First-principles data

formula & theory & result \\
\hline
Fd-3m ZnGa2O4(100) on P-4m2 AlInP2(001) [zincblende (100)], fit 3 & r²SCAN+rVV10 & shortest nearest-neighbour distance across the interface 2.19 Å \\
NdHg(100) (Pm$\bar{3}$m) on a Cu$_{2}$CdGeTe$_{4}$(001) (I$\bar{4}$2m) substrate & r²SCAN+rVV10 & shortest nearest-neighbour distance across the interface 2.56 Å; interface dipole Δ -1.60 eV \\
Sb(0001) (R$\bar{3}$m) on a BeO(10$\bar{1}$0) (P6$_{3}$mc) substrate & r²SCAN+rVV10 & shortest nearest-neighbour distance across the interface 3.13 Å; interface dipole Δ -0.0172 eV \\
SrSn$_{2}$As$_{2}$(0001) (R$\bar{3}$m) on a CeO$_{2}$(111) (Fm$\bar{3}$m) substrate & r²SCAN+rVV10 & shortest nearest-neighbour distance across the interface 2.15 Å; interface dipole Δ -0.53 eV \\
Cmcm NbB(010) on R-3m KDyS2(10-14) & r²SCAN+rVV10 & shortest nearest-neighbour distance across the interface 2.51 Å; interface dipole Δ 1.31 eV \\
RhSi(111) (P2$_{1}$3) on a CdF$_{2}$(111) (Fm$\bar{3}$m) substrate & r²SCAN+rVV10 & shortest nearest-neighbour distance across the interface 2.31 Å \\
Pm-3m ScRh3(110) on P-4m2 AlInP2(100) [zincblende (110)] & r²SCAN+rVV10 & shortest nearest-neighbour distance across the interface 2.17 Å; interface dipole Δ -0.718 eV \\
Ta(110) (Im$\bar{3}$m) on a Ta$_{2}$O$_{5}$(100) (C2/c) substrate & r²SCAN+rVV10 & shortest nearest-neighbour distance across the interface 1.98 Å; interface dipole Δ 0.157 eV \\
TaN(11$\bar{2}$0) (P$\bar{6}$2m) on a BaAgSb(11$\bar{2}$0) (P6$_{3}$/mmc) substrate & r²SCAN+rVV10 & shortest nearest-neighbour distance across the interface 2.17 Å \\
TaN(100) (Fm$\bar{3}$m) on a TlInTe$_{2}$(211) (I4/mcm) substrate & r²SCAN+rVV10 & shortest nearest-neighbour distance across the interface 2.80 Å; interface dipole Δ -1.00 eV \\
I4/mmm TiGa3(001) on P4/nmm TmOI(001) & r²SCAN+rVV10 & shortest nearest-neighbour distance across the interface 2.97 Å; interface dipole Δ 1.00 eV \\
TmAu(110) (Pm$\bar{3}$m) on a ZrSiO$_{4}$(110) (I4$_{1}$/amd) substrate & r²SCAN+rVV10 & shortest nearest-neighbour distance across the interface 2.17 Å; interface dipole Δ -0.50 eV \\
HfIr$_{3}$(100) (Pm$\bar{3}$m) on a BaSb$_{2}$O$_{6}$(10$\bar{1}$2) (P$\bar{3}$1m) substrate, lattice match 2 & r²SCAN+rVV10 & shortest nearest-neighbour distance across the interface 2.04 Å; interface dipole Δ 1.02 eV \\
Mo(110) (Im$\bar{3}$m) on a Sb$_{2}$S$_{3}$(100) (Pnma) substrate, lattice match 2 & r²SCAN+rVV10 & shortest nearest-neighbour distance across the interface 2.37 Å; interface dipole Δ -0.137 eV \\
P-3m1 Ta2C(01-11) on I41/amd ZrSiO4(110) & r²SCAN+rVV10 & shortest nearest-neighbour distance across the interface 2.04 Å; interface dipole Δ 0.229 eV \\
Cu(110) (Fm$\bar{3}$m) on a Cu$_{2}$GeS$_{3}$(010) (Cc) substrate & r²SCAN+rVV10 & shortest nearest-neighbour distance across the interface 2.23 Å; interface dipole Δ -0.650 eV \\
PdAs$_{2}$(100) (Pa$\bar{3}$) on a LaOF(001) (P4/nmm) substrate, lattice match 3 & r²SCAN+rVV10 & shortest nearest-neighbour distance across the interface 2.30 Å; interface dipole Δ 0.247 eV \\
RuAl(100) (Pm$\bar{3}$m) on a TeO$_{2}$(101) (P4$_{1}$2$_{1}$2) substrate & r²SCAN+rVV10 & shortest nearest-neighbour distance across the interface 1.99 Å; interface dipole Δ -0.573 eV \\
P21/m ZrSe3(001) on Cmc21 Si2N2O(100), fit 2 & r²SCAN+rVV10 & shortest nearest-neighbour distance across the interface 2.31 Å \\
NbP(001) (I4$_{1}$md) on a PaN(100) (Fm$\bar{3}$m) substrate & r²SCAN+rVV10 & shortest nearest-neighbour distance across the interface 2.23 Å \\
P21212 Pd7Se4(010) on Pa-3 MgTe2(100) & r²SCAN+rVV10 & shortest nearest-neighbour distance across the interface 2.53 Å \\
TiAl(110) (P4/mmm) on a La$_{2}$TiO$_{5}$(010) (Pnma) substrate & r²SCAN+rVV10 & shortest nearest-neighbour distance across the interface 1.91 Å; interface dipole Δ 2.55 eV \\
Fm-3m Rh2P(100) on I41md NbAs(001) & r²SCAN+rVV10 & shortest nearest-neighbour distance across the interface 2.52 Å \\
Ima2 Sr2In2O5(100) on F-43m AlAs(110) & r²SCAN+rVV10 & shortest nearest-neighbour distance across the interface 1.67 Å \\